First-principles data

We ran r²SCAN on B82 Ni2In and found that its avg. Bader charge (Ni) is -0.22 e and its avg. Bader charge (In) is 0.45 e.
When Y5In2Te2 [Cmce] is calculated with r²SCAN+rVV10, the avg. Bader charge (Y) is 1.47 e, the avg. Bader charge (In) is -2.02 e and the avg. Bader charge (Te) is -1.65 e.
When RbSe3S [P-1] is calculated with r²SCAN+rVV10, the electron DOS mass mde is 1.5 mₑ, the 300 K effective density of conduction-band states NC is 4.8e+19 cm⁻³, the energy separation to the next conduction band is 0.47 eV, the effective mass of a hole (m*h) is 1.1 mₑ, the m*_DOS,h is 1.3 mₑ and the effective DOS Nv (T = 300 K) is 3.7e+19 cm⁻³.
We ran r²SCAN on YRe4Si2 [P42/mnm] and found that its average Bader volume per Y atom is 13.8 Å3, its average Bader volume per Re atom is 17.8 Å3 and its average Bader volume per Si atom is 13.4 Å3.
We ran optPBE-vdW on Ta2Ru3VN6 [P-6m2] and found that its N(E) within ~0.4 eV of EF is 0.836 states/eV per atom.
When CO2-III (+2.4% uniaxial deformation along [100]) is calculated with r²SCAN+D3(BJ), the electron band mass is 0.70 mₑ.
We ran PET-OMAD-S (machine-learned potential) on Sr3SnSe4 [Pm-3m] and found that its ΔHf is -1.7 eV/atom.
When La2CuPtO6 [C2/m] is calculated with r²SCAN+U, the formation energy relative to the convex hull is 10 meV atom⁻¹, the mass density is 8.31 g/cc and the formation enthalpy with spin-orbit coupling is -2.347 eV/atom.
We ran r²SCAN with HSE06 band edges on a carbon atom occupying an oxygen lattice site in Li4GeO4 [Cmcm] (8g site at (0.2, 0.54, 0.25), under growth conditions most favorable to the defect) (remark: further charges may be stable) and found that its formation energy with the Fermi level at midgap is 4.51 eV.
We ran r²SCAN on AlH3 [R-3c] (temperature: 300 K) and found that its frequency at 50% cumulative lattice thermal conductivity is 170 cm^-1 and its frequency at 90% cumulative lattice thermal conductivity is 272 cm^-1.
When MnAlGe [I4mm] (constrained to the MnAlSi lattice) is calculated with HISS, the theoretical Eg^dir is 2.869 eV.
When Ta3AlN [Cmcm] is calculated with r²SCAN, the rigidity modulus is 105 GPa and the tensile modulus is 274 GPa.
We ran r²SCAN + SOC on VP2 [C2/m] (remark: The undoped crystal's own electrons and holes change the coefficient by 10 μV/K or more up to 10²¹ per cm³ at 300 K, up to 10²¹ at 600 K and up to 10²¹ at 900 K, and the second set's often at heavier doping and lower temperature too. Those values, of which some even have their sign reversed, hang on the overlap, and on giving electrons and holes the same relaxation time. r2SCAN can close a real gap. HSE06 gives these bands no gap) and found that its thermoelectric power of the undoped crystal at room temperature is 0 μV/K, its thermoelectric power of the undoped crystal at 600 K is -10 μV/K and its thermoelectric power of the undoped crystal at 900 K is -7 μV/K.
When BiIn3S6 [P21/m] is calculated with r²SCAN and r²SCAN+rVV10, the electronic contribution to the dielectric constant is 8.40, the ionic permittivity is 35.0, the refractive index is 2.90, the linear birefringence is 0.374, the reflectance in the transparent region below the gap is 0.237 and the electronic part of the polarisability (αel) is 39.2 Å³ per formula unit.
When Zn2GeS4 [I-42m] is calculated with HSE06, the theoretical band-gap energy is 3.6 eV.
When FrCo(SO4)2 [P-1] is calculated with r²SCAN+U, the splitting between the top valence band and the next same-spin band is 0.00 eV.